{"compound": "LiSrNb2O6F", "space_group": "I-4m2", "method": "r2SCAN meta-GGA", "hull distance [meV atom⁻¹]": 41, "atomisation energy per atom [eV per atom]": 6.20, "ρ [g/cm^3]": 4.41}
{"compound": "TlNpVO6", "space_group": "C2", "method": "r²SCAN+U", "hull distance [meV atom⁻¹]": 20, "ρ [g/cm^3]": 5.93}
{"compound": "C6H8N2O3S", "space_group": "#14", "method": "r²SCAN+rVV10", "hull distance [meV atom⁻¹]": 170, "atomisation energy per atom [eV per atom]": 4.71, "ρ [g/cm^3]": 1.71}
{"compound": "C12H24N10O8Zn", "space_group": "#2", "method": "r²SCAN+rVV10", "hull distance [meV atom⁻¹]": 182, "atomisation energy per atom [eV per atom]": 4.44, "ρ [g/cm^3]": 1.69}